DFT results

crystal & space group & case & method & remark & result \\
\hline
W3Ru & Fm-3m & - & r2SCAN+rVV10 & - & atomic volume 15.4 A^3/atom \\
amorphous Si68Ca26B6 oxynitride with 45% N & - & - & r2SCAN+rVV10 & a learned potential made the glass & electronic dielectric constant 3.15; ε(0) 8.49 \\
MgCd3O4 & Cmmm & at 300 K & r²SCAN & - & κL along a in a single 100 nm grain 3.2 W/(m K); lattice thermal conductivity along the b axis within a single 100 nm grain 2.9 W/(m K); lattice thermal conductivity along the c axis within a single 100 nm grain 3.4 W/(m K) \\
CaNiAl2 & Cmcm & - & r²SCAN & - & width of the energy range where the principal components of Re ε differ in sign 0.00 eV; mean imaginary dielectric constant ε₂ due to interband transitions at wavelengths of 800 to 2500 nm 30 \\
TlCr2SnO8 & C2/m & - & r2SCAN+U & - & abs(m_spin) on Cr (SOC) 0.43 μB; net spin magnetisation including spin-orbit coupling 1.00 μB per formula unit \\
MgMnO(PO4) & Cc & at 600 K & r2SCAN+U & - & 50% thermal conductivity accumulation frequency 81 cm-1; 90% thermal conductivity accumulation frequency 417 cm-1 \\
ScZr5Ga3 & P63/mcm & - & r²SCAN & - & shear modulus μ 56.3 GPa; Young modulus 143 GPa; Poisson's ratio 0.27; D_calc 6.55 g/cc; bulk modulus −V(∂P/∂V) 106 GPa; universal anisotropy index A^U 0.25 \\
Y3PdGa5 & P-62m & - & r²SCAN & metallic, and in good metals electrons carry most of the heat & bulk/shear modulus ratio 1.46; longitudinal sound velocity vL 5.12 km s⁻¹; shear-wave speed cs 3.06 km s⁻¹; mean sound velocity vm 3.39 km s⁻¹; Debye temperature (ΘD) 374 K; minimum lattice contribution to the thermal conductivity 0.86 W/(m K) \\
TaRuSi & P-6m2 & - & r²SCAN & - & atomic volume 14.7 A^3/atom \\
La3Rh & Cmcm & - & r²SCAN & - & shear modulus μ 14.5 GPa; Young modulus 37.1 GPa; Poisson's ratio 0.28; D_calc 6.80 g/cc; bulk modulus −V(∂P/∂V) 26.8 GPa; universal anisotropy index A^U 0.32 \\
FeZr6Cl14 & Cmce & - & r2SCAN+rVV10 & - & average partial charge on iron by Bader partitioning -2.21 e; average partial charge on zirconium by Bader partitioning 1.96 e; average partial charge on chlorine by Bader partitioning -0.68 e \\
Ta2W3N5 & Amm2 & -1% biaxial strain in the (001) plane & r²SCAN & - & atomic volume 10.3 A^3/atom \\
Sr5SnS6 & C2/m & - & r2SCAN+rVV10 & - & energy above hull (E_hull) 31 meV per atom; cohesive energy Ec 4.77 eV per atom; D_calc 3.86 g/cc; SOC-corrected formation energy -2.131 eV per atom \\
(101) Gd5Y3O12 surface & I212121 & YO3 termination above 2 Gd and, on the other side, GdO2 termination above O & r²SCAN & - & average surface formation energy 1.27 J/m²; occupied surface-state level above the bulk VBM 0.30 eV; energy of the lowest unoccupied surface state below the CBM 0.51 eV; mean direction-averaged surface stress (tensile positive) 0.2 N/m \\
CuPdF4 & P21/c & - & r2SCAN + spin-orbit coupling & - & Cu orbital moment for magnetization along the a axis 0.029 μB; Pd orbital moment for magnetization along the a axis 0.014 μB; orbital magnetic moment of copper with spins along the b axis 0.044 μB; orbital magnetic moment of palladium with spins along the b axis 0.001 μB \\
a-B50C18N32 (mass density 2.855 g cm⁻³) & - & - & r2SCAN+rVV10 & a learned potential made the glass & Young modulus 424 GPa; ⟨CN⟩ 3.69; average nearest-neighbor bond length 1.559 Å; energy of formation from the elements -0.443 eV per atom; pressure P 6.4 GPa \\
Sc2ZrNiAu2Al3 & Amm2 & - & r²SCAN & - & gold 5d occupation number per atom 9.5; centre of gravity of the occupied Au 5d states with respect to the Fermi energy -5.61 eV; aluminum 3p occupation number per atom 2.6; centre of gravity of the occupied Al 3p states with respect to the Fermi energy -3.03 eV \\
Ba2CaPt7Al2 & R-3m & - & r²SCAN & - & average partial charge on barium by Bader partitioning 1.24 e; average partial charge on calcium by Bader partitioning 1.47 e; average partial charge on platinum by Bader partitioning -1.17 e; average partial charge on aluminum by Bader partitioning 2.11 e \\
InB3N4 & P-43m & at 3 GPa & r²SCAN & - & wavenumber of the lowest-lying optical phonon at the Brillouin zone centre (negative if imaginary) 277.9 cm-1; κl,avg (300 K) 12.17 W/(m K); orientation-averaged phonon thermal conductivity at 300 K for isotopically pure material 12.26 W/(m K) \\
barium monoferrite (BaFe2O4) & P21 & - & r2SCAN+U & - & Debye-averaged speed of sound 2.77 km s⁻¹; maximum speed of sound in any direction 5.15 km s⁻¹; minimum acoustic velocity v_min over all propagation directions 2.11 km s⁻¹; polycrystalline acoustic impedance 22.1 MRayl; Cahill minimum thermal conductivity κ_min at 300 K 0.78 W/(m K) \\
Pb2(CO3)F2 & Pbcn & - & r²SCAN & - & vibrational free energy at 50 K 67 meV per atom; vibrational free energy at 100 K 63 meV per atom; vibrational free energy at 200 K 45 meV per atom; vibrational free energy at 298 K 19 meV per atom; vibrational free energy at 600 K -98 meV per atom; vibrational free energy at 1000 K -307 meV per atom \\
Y6Mg23Zn & Fm-3m & - & r²SCAN & - & volume-specific absorption cross-section σ_abs/V of a small sphere in H₂O (400–700 nm) 16 μm²/μm³; volume-specific absorption cross-section σ_abs/V of a small sphere in H₂O (700–1350 nm) 4.2 μm²/μm³ \\
Sc2Pt4GeSi & Amm2 & - & r²SCAN & - & bare plasma frequency ωpl 3.68 eV; rms Fermi velocity ⟨v_F²⟩^(1/2) 5.57 ×10⁵ m/s; ρ0λ product 21.9 ×10⁻¹⁶ Ω m²; lowest plasma frequency ωp 2.68 eV; plasma frequency along the direction where it is highest 4.96 eV; ρλ product along the best axis 12.9 ×10⁻¹⁶ Ω m² \\
K2InH5 & P4/mmm & - & PBEsol+D3(BJ) & - & me* 0.39 mₑ \\